Calculated properties

Meep, on r2SCAN with the gap of HSE06 predicts that H1 In1 O4 Se1 [P-1, #2] has an efficiency of a flat lens's zone at 633 nm of 17 %.